DFT results

crystal	symmetry	system	method	result	measured
Sr2Hf3O8	C2/m	-	G0W0+BSE	exciton binding energy (lowest direct state) 0.939 eV; E_X (lowest bright state) 5.926 eV; index of refraction n at a wavelength of 589 nm accounting for electron-hole attraction 1.936	-
aluminum arsenate (AlAsO₄)	Cmcm	-	G0W0+BSE	exciton binding energy (lowest direct state) 0.763 eV; index of refraction n at a wavelength of 589 nm accounting for electron-hole attraction 1.731	AlAsO4 (trigonal, P3121): refractive index = 1.596 (at 589.6 nm)
aluminum niobate (AlNbO₄)	F-43m	-	HSE06+BSE	exciton binding energy (lowest direct state) 2.882 eV; E_X (lowest bright state) 4.160 eV; index of refraction n at a wavelength of 589 nm accounting for electron-hole attraction 1.655	-
CH4N2Se	Pnma	-	HSE06+BSE	exciton binding energy (lowest direct state) 1.440 eV; E_X (lowest bright state) 3.276 eV; index of refraction n at a wavelength of 589 nm accounting for electron-hole attraction 2.012	-
TlK₂PO₄	Imm2	biaxial ε_∥ = +0.75%, (001) plane	HSE06+BSE	exciton binding energy (lowest direct state) 0.984 eV; E_X (lowest bright state) 4.085 eV; index of refraction n at a wavelength of 589 nm accounting for electron-hole attraction 1.931	-
Al₄Sc₃YO₁₂	Pm	-	HSE06+BSE	exciton binding energy (lowest direct state) 0.804 eV; E_X (lowest bright state) 5.944 eV; index of refraction n at a wavelength of 589 nm accounting for electron-hole attraction 2.065	-
wurtzite beryllium sulfide	-	-	G0W0+BSE	exciton binding energy (lowest direct state) 0.512 eV; index of refraction n at a wavelength of 589 nm accounting for electron-hole attraction 2.339	-
ScYO₄	Cm	biaxial ε_∥ = +1%, (010) plane	HSE06+BSE	exciton binding energy (lowest direct state) 1.215 eV; E_X (lowest bright state) 4.222 eV; index of refraction n at a wavelength of 589 nm accounting for electron-hole attraction 2.113	-
SrTaAsO6	P312	-	HSE06+BSE	exciton binding energy (lowest direct state) 0.877 eV; index of refraction n at a wavelength of 589 nm accounting for electron-hole attraction 2.001	-
C2H5N3O3	Cc	-	HSE06+BSE	exciton binding energy (lowest direct state) 2.511 eV; E_X (lowest bright state) 3.715 eV	-
beryllium oxide (BeO)	Pm-3n	-	G0W0+BSE	exciton binding energy (lowest direct state) 0.763 eV; E_X (lowest bright state) 7.573 eV; index of refraction n at a wavelength of 589 nm accounting for electron-hole attraction 1.628	BeO (hexagonal, P63mc): refractive index = 1.719 (293 K); BeO (wurtzite, P63mc): exciton binding energy = 175 meV
AuKS	Cmcm	-	G0W0+BSE	exciton binding energy (lowest direct state) 0.567 eV; index of refraction n at a wavelength of 589 nm accounting for electron-hole attraction 2.434	-